Simulation summary

1. cubic Sr6HfO8 [Fm-3m]: r2SCAN0 cell volume V (Z = 4) 1028 Å³
2. L12 PtAu3 [Pm-3m]: SevenNet-l3i5 (machine-learned potential) conventional cell volume 69.35 Å³, number of atoms in the cell 4
3. Ca3AgAlAs2Se2 [P2/m]: HSE06 unit cell volume 428.9 Å³, number of atoms in the cell 18
4. tetragonal Sc2RuIn [P4/mmm]: HSE06 unit cell volume (Z = 1) 77.66 Å³
5. triclinic Pd2Ni13 [P-1]: r²SCAN unit cell volume (15 atoms) 167.9 Å³
6. C40 tantalum digermanide: PET-OMAD-S (machine-learned potential) unit cell volume (9 atoms) 142.2 Å³, volume per atom 15.81 Å³
7. cubic CrAl [Pm-3m]: HSE06 (remark: not the ground state) volume of the unit cell (Z = 1) 28.21 Å³
8. orthorhombic ScIn2AlN4 [Cmmm]: PBE cell volume V 375.9 Å³, number of formula units Z 4
9. Al2RuGa3 [R-3m]: PBEsol volume of the conventional unit cell (hexagonal axes) 277.8 Å³, number of atoms in the cell 18
10. RbKTl2Br4 [P2/m]: r2SCAN0 volume of the unit cell 305.1 Å³, number of formula units Z 1, volume per atom 38.14 Å³
11. Fe3O4 [Imma]: r2SCAN+U cell volume (Z = 4) 300.7 Å³
12. Sr2OsGa [R3m]: HSE06 unit cell volume (hexagonal axes) 401.3 Å³, number of formula units Z 3, volume per atom 33.44 Å³
13. C6H4N2O7 [P21]: r2SCAN+rVV10 cell volume V 350.4 Å³, number of atoms in the cell 38
14. orthorhombic Au2AgZn [Cmmm]: PBEsol unit cell volume 129.6 Å³, number of atoms in the cell 8, volume per atom 16.20 Å³
15. RuB [I41md]: LDA volume of the unit cell (8 atoms) 78.98 Å³
16. orthorhombic Mg2Cd3SSe4 [Imm2]: PBEsol volume of the unit cell 533.3 Å³, number of formula units Z 2, volume per atom 26.66 Å³
17. SnGeO4 [I41/a]: SevenNet-l3i5 (machine-learned potential) volume of the unit cell 259.8 Å³, number of atoms in the cell 24, volume per atom 10.82 Å³
18. AgAuZn2 [Fm-3m]: r²SCAN cell volume (Z = 4) 248.0 Å³
19. tetragonal Lu2FeGaC [P4/mmm]: vdW-DF2 unit cell volume (Z = 1) 89.84 Å³
20. SrCaInN [Cmcm]: PBEsol conventional cell volume (16 atoms) 377.2 Å³, volume per atom 23.57 Å³
21. rhombohedral Ga3AlPSb3 [R3m]: r²SCAN unit-cell volume (hexagonal axes) 643.5 Å³, number of formula units Z 3
22. cubic gallium mononitride: PET-MAD-S 1.6 (machine-learned potential) volume of the unit cell 90.95 Å³, number of atoms in the cell 8
23. epsilon-zirconium(II) hydride: PBEsol cell volume V 53.56 Å³, number of formula units Z 2
24. hexagonal Zr4B2SnGe [P-6m2]: SCAN unit cell volume 146.9 Å³, number of formula units Z 1